First-principles data

At the SevenNet-0 (machine-learned potential) level, VTaCN (P3m1, No. 156) shows a unit-cell volume of 41.40 Å³ and a number of formula units Z of 1.

At the EAM (force field) level, CoNiAl2 (P4/mmm) shows a unit-cell volume of 46.32 Å³ and a number of atoms in the cell of 4.

At the r2SCANh level, BaMg2Al2N4 (Cm) shows a unit-cell volume of 229.5 Å³ and a number of formula units Z of 2.

According to r²SCAN, Mg₂NiMn₃O₈ (Cm, No. 8) has a unit-cell volume of 288.1 Å³ and a number of atoms in the cell of 28.